Computed values

Q: What does r2SCAN+D3 give for Ca(OH)2 (space group P-3m1) (remark: the highest of several in any direction)?
A: The LO phonon frequency at Γ is 3818 cm-1.

Q: What does r2SCANh give for LaVO4 (space group P21/c) (remark: the highest of several in any direction)?
A: The LO phonon frequency at Γ is 963 cm-1.